Compound & Space group & Functional & Remark & Mixing enthalpy with respect to F$\bar{4}$3m InP and F$\bar{4}$3m AlP [meV per atom] \\
\hline
tetragonal AlInP$_2$ & #115 & PBE0 & doubtful: it includes the strain energy of another functional's geometry & 11.95 \\